First-principles data

Formula  Space group  System  Theory  Remark  Result
YV₀.₂₅Mn₀.₇₅O₃  Pnma  chemically disordered alloy  r2SCAN+U  -  ΔH_mix 3.5 meV per atom; enthalpic interaction parameter 0.094 eV per shared site; net spin magnetic moment per atom 0.70 μ_B/atom; calculated density 5.59 g/cc; excess volume relative to Vegard's law -0.1 %
MnAl2Te4  I-42m  -  r2SCAN+rVV10 and PBEsol+U  signs depend on the cell's orientation  piezoelectric polarisation per unit strain, e14 -0.05 C/m2; piezoelectric polarisation per unit strain, e36 -0.02 C/m2